Within r2SCAN, monoclinic Sc6P3Se2S in C2/m is found to have an ε2^inter(0.5 eV) of 4.4, an ε2^inter(0.75 eV) of 1.6, an ε2^inter(1 eV) of 5.0, an ε2^inter(1.25 eV) of 5.2, an ε2^inter(1.5 eV) of 3.2 and an ε2^inter(2 eV) of 4.7.
Within r2SCAN, tetragonal ScWIr6 in P4/mmm is found to have an ε2^inter(0.5 eV) of 44, an ε2^inter(0.75 eV) of 30, an ε2^inter(1 eV) of 35, an ε2^inter(1.25 eV) of 37, an ε2^inter(1.5 eV) of 28 and an ε2^inter(2 eV) of 38.
tetragonal ZrNbRu2 in P4/mmm was studied in r2SCAN, where its ε2^inter(0.5 eV) equals 75, its ε2^inter(0.75 eV) equals 48, its ε2^inter(1 eV) equals 28, its ε2^inter(1.25 eV) equals 22, its ε2^inter(1.5 eV) equals 19 and its ε2^inter(2 eV) equals 24.
rhombohedral ordered ScMg0.5Zn0.5Pd2 in R-3m was studied in r2SCAN, where its ε2^inter(0.5 eV) equals 47, its ε2^inter(0.75 eV) equals 20, its ε2^inter(1 eV) equals 8.0, its ε2^inter(1.25 eV) equals 4.2, its ε2^inter(1.5 eV) equals 2.9 and its ε2^inter(2 eV) equals 7.5.
orthorhombic Ba3Ag2Zn9 in Immm was studied in r2SCAN, where its ε2^inter(3 eV) equals 9.3 and its ε2^inter(5 eV) equals 3.8.
BaPt2Al9 in I41/amd was studied in r2SCAN, where its ε2^inter(0.5 eV) equals 111, its ε2^inter(0.75 eV) equals 59, its ε2^inter(1 eV) equals 48, its ε2^inter(1.25 eV) equals 43, its ε2^inter(1.5 eV) equals 34 and its ε2^inter(2 eV) equals 25.
orthorhombic Ca3ZnGa2 in Cmmm was studied in r2SCAN, where its ε2^inter(3 eV) equals 7.5 and its ε2^inter(5 eV) equals 4.3.
AuZn2 in Cmcm was studied in r2SCAN, where its ε2^inter(3 eV) equals 14 and its ε2^inter(5 eV) equals 4.1.
Sr2PdPt4Ge3 in P-4m2 was studied in r2SCAN, where its ε2^inter(0.5 eV) equals 80, its ε2^inter(0.75 eV) equals 37, its ε2^inter(1 eV) equals 23, its ε2^inter(1.25 eV) equals 22, its ε2^inter(1.5 eV) equals 19 and its ε2^inter(2 eV) equals 14.
Within r2SCAN, SrCoZn2Ga in P4/mmm is found to have an ε2^inter(0.5 eV) of 8.9, an ε2^inter(0.75 eV) of 5.8, an ε2^inter(1 eV) of 7.8, an ε2^inter(1.25 eV) of 14, an ε2^inter(1.5 eV) of 16 and an ε2^inter(2 eV) of 24.
orthorhombic CoRhPd in Cmcm was studied in r2SCAN, where its ε2^inter(0.5 eV) equals 62, its ε2^inter(0.75 eV) equals 54, its ε2^inter(1 eV) equals 50, its ε2^inter(1.25 eV) equals 55, its ε2^inter(1.5 eV) equals 49 and its ε2^inter(2 eV) equals 33.
Within r2SCAN, monoclinic Mg2PdAu6 in C2/m is found to have an ε2^inter(0.5 eV) of 96, an ε2^inter(0.75 eV) of 62, an ε2^inter(1 eV) of 38, an ε2^inter(1.25 eV) of 22, an ε2^inter(1.5 eV) of 17 and an ε2^inter(2 eV) of 9.9.
Within r2SCAN+rVV10, trigonal IrTeSe in P3m1 is found to have an ε2^inter(3 eV) of 15 and an ε2^inter(5 eV) of 6.8.
orthorhombic La3P in Pnma was studied in r2SCAN+rVV10, where its ε2^inter(0.5 eV) equals 96, its ε2^inter(0.75 eV) equals 56, its ε2^inter(1 eV) equals 53, its ε2^inter(1.25 eV) equals 34, its ε2^inter(1.5 eV) equals 28 and its ε2^inter(2 eV) equals 17.
monoclinic Ga4Sn in C2/m was studied in r2SCAN, where its ε2^inter(3 eV) equals 15 and its ε2^inter(5 eV) equals 3.3.
monoclinic Au8Zn2Sn in C2/m was studied in r2SCAN, where its ε2^inter(0.5 eV) equals 129, its ε2^inter(0.75 eV) equals 71, its ε2^inter(1 eV) equals 49, its ε2^inter(1.25 eV) equals 33, its ε2^inter(1.5 eV) equals 25 and its ε2^inter(2 eV) equals 15.
Within r2SCAN, tetragonal Ca2Rh3ZnGe4 in P-4m2 is found to have an ε2^inter(3 eV) of 6.6 and an ε2^inter(5 eV) of 6.7.
YSc3 in P-6m2 was studied in r2SCAN, where its ε2^inter(3 eV) equals 9.3 and its ε2^inter(5 eV) equals 3.1.
Within r2SCAN, Ba8In3 in Pm-3m is found to have an ε2^inter(0.5 eV) of 14, an ε2^inter(0.75 eV) of 11, an ε2^inter(1 eV) of 24, an ε2^inter(1.25 eV) of 24, an ε2^inter(1.5 eV) of 18 and an ε2^inter(2 eV) of 6.7.
Within r2SCAN, Zr6RhSn2 in P-62m is found to have an ε2^inter(3 eV) of 12 and an ε2^inter(5 eV) of 9.8.
Within r2SCAN, HfZrNi2 in Amm2 is found to have an ε2^inter(3 eV) of 16 and an ε2^inter(5 eV) of 9.8.
tetragonal Ba2Au4Ga3Sn in P-4m2 was studied in r2SCAN, where its ε2^inter(0.5 eV) equals 61, its ε2^inter(0.75 eV) equals 49, its ε2^inter(1 eV) equals 32, its ε2^inter(1.25 eV) equals 28, its ε2^inter(1.5 eV) equals 25 and its ε2^inter(2 eV) equals 20.
monoclinic Y2IrSi in P21/m was studied in r2SCAN, where its ε2^inter(3 eV) equals 10 and its ε2^inter(5 eV) equals 7.7.
Within r2SCAN, cubic InCr2S4 in Fd-3m is found to have an ε2^inter(3 eV) of 3.6 and an ε2^inter(5 eV) of 7.4.